Simulation summary

With r2SCAN+rVV10, we obtain for ordered In0.75Al0.25N in P-43m, #215 ((001)-plane biaxial strain: +2%) a mean atomic volume of 14.2 Å3/atom.

With r2SCAN, we obtain for Li8LuO6 in R-3, #148 an O quadrupolar coupling constant CQ (absolute value) of 0.419 MHz and a highest O NQR frequency of 0.113 MHz.

Measurements on Fe3P (I-4) find a saturation moment per atom of 1.38 μB. With r2SCAN, we obtain for Fe3P (triiron phosphide) in I-4, #82 a net magnetization of 1.74 Bohr magnetons per atom.

With LDA, we obtain for MgLaNi4 in F-43m, #216 (ε_biax = +3% in the (001) plane, all other strains zero) a DOS near EF (about ±0.2 eV) of 1.014 states/eV per atom.

With r2SCAN+rVV10, we obtain for BaGaBi in P3m1, #156 an electron density-of-states effective mass of 0.30 m0, an effective density of states at the conduction band edge at 300 K of 4.2e+18 cm⁻³, an energy separation between the two lowest conduction bands of 1.79 eV, an effective mass of holes of 0.29 m0, an effective hole mass for density of states calculations of 1.7 m0 and a 300 K effective density of valence-band states NV of 5.7e+19 cm⁻³.

With rVV10, we obtain for CaClI in C2/m (at 2 GPa) a frequency of the lowest Γ-point optical mode (negative values denote imaginary frequencies) of 40.95 cm⁻¹.

With r2SCAN, we obtain for Ti2Pd3Ag in P4mm, #99 a L* value of 76, a color coordinate a* of -1, a b* of 0.00 and a CIELAB chroma C* of 1.

With r2SCAN+rVV10, we obtain for C15H14BrNO2 in P-1, #2 a ⟨V_Bader⟩(C) of 9.9 Å^3, a ⟨V_Bader⟩(H) of 6.0 Å^3, a ⟨V_Bader⟩(O) of 15.3 Å^3, a ⟨V_Bader⟩(N) of 13.1 Å^3 and a ⟨V_Bader⟩(Br) of 36.0 Å^3.

With r2SCAN, we obtain for LiRh3Si2 in P-3m1, #164 an electric field gradient Vzz at Li of -0.03 ×10²¹ V/m², an electric field gradient Vzz at Si of 1.42 ×10²¹ V/m² and a Si quadrupolar asymmetry parameter ηQ of 0.00.

With r2SCAN+U, we obtain for BiCr2TiO8 in Cmmm, #65 a density of states at the Fermi level with spin-orbit coupling of 0.20 per eV per atom.

With r2SCAN, we obtain for Cu3Mg2SbO6 in R-3c an electric field gradient Vzz at O of 7.27 ×10²¹ V/m², an O quadrupolar asymmetry parameter ηQ of 0.70, an O quadrupolar coupling constant CQ (absolute value) of 4.50 MHz and a highest O NQR frequency of 1.25 MHz.

With r2SCAN, we obtain for the (Ge_Te + Te_Ge) defect complex in ZrGeTe in P4/nmm, #129 (charge: 0) an energy cost of swapping two nearby atoms of 2.51 eV.

With r2SCAN, we obtain for Ca2Au3Sb in Fmmm an ε1 at 633 nm of -0.45 and an imaginary part of the relative permittivity at 633 nm of 16.

Calculations on Y10Sn3Te3 in P-62m, #189 with r2SCAN+rVV10 yield a net magnetization of 0.18 Bohr magnetons per atom.

With r2SCAN+U, we obtain for Ba2VO3F in Pmmn, #59 a mean atomic volume of 15.9 Å3/atom.

Calculations on Ca2SiTe4 in Pnma, #62 with r2SCAN+rVV10 yield an electron density-of-states effective mass of 1.5 m0, an effective density of states at the conduction band edge at 300 K of 4.4e+19 cm⁻³, an energy separation between the two lowest conduction bands of 0.07 eV, an effective mass of holes of 1.1 m0, an effective hole mass for density of states calculations of 1.7 m0 and a 300 K effective density of valence-band states NV of 5.6e+19 cm⁻³.

Calculations on Zr4Al11Ge in Pmmm, #47 with r2SCAN yield an unscreened Drude ħω_p of 4.27 eV, a smallest eigenvalue of the unscreened plasma frequency tensor of 3.16 eV, a lowest plasmon frequency of 16.57 eV, a solar absorptance αs (opaque) of 42 %, a luminous transmittance T_lum for a 10 nm thin film of 15 % and a width of the hyperbolic region of 0.00 eV.

With r2SCAN, we obtain for Au3Cd in I4/mmm, #139 an ε1 at 633 nm of -13 and an imaginary part of the relative permittivity at 633 nm of 4.8.

Calculations on Li4PbPtO6 in C2 with r2SCAN yield a mean atoms-in-molecules (AIM) charge on Li of 0.91 e, a mean atoms-in-molecules (AIM) charge on Pb of 2.02 e, a mean atoms-in-molecules (AIM) charge on Pt of 1.53 e and a mean atoms-in-molecules (AIM) charge on O of -1.20 e.

With r2SCAN, we obtain for MgPd9Cu2 in P4/mmm, #123 a ⟨V_Bader⟩(Mg) of 5.3 Å^3, a ⟨V_Bader⟩(Pd) of 16.2 Å^3 and a ⟨V_Bader⟩(Cu) of 11.2 Å^3.

Calculations on Zn3Ag3Al2 in P-62m, #189 with LDA yield a DOS near EF (about ±0.2 eV) of 0.337 states/eV per atom.

With PBEsol, we obtain for ordered NaBa0.5Sr0.5BO3 in Cm, #8 ((100)-plane biaxial strain: -2%) an elastic strain energy of 5.186 meV per atom and a mean in-plane stress σ∥ (positive = tensile) of -3.105 GPa.

Calculations on Fe5Ni6Si in C2/m, #12 with MACE-MPA-0 (machine-learned potential) yield a frequency of the lowest Γ-point optical mode (negative values denote imaginary frequencies) of 109.1 cm⁻¹.

With HSE06, we obtain for Cs2Pt (cesium platinide) in P63/mmc, #194 a computed minimum direct band gap of 2.59 eV, a computed Eg^SOC of 2.18 eV and a computed smallest same-k valence-to-conduction gap with SOC of 2.23 eV.